Simulation summary

With PET-OMat-S (machine-learned potential), we obtain for cubic ZrSiO$_{4}$ [F-43m] a unit-cell volume (Z = 4) of 570.2 Å³.

Calculations on monoclinic Zr$_{2}$Se$_{3}$S [Pm] with HSE06+D3 yield a unit-cell volume of 139.6 Å³ and a number of formula units Z of 1.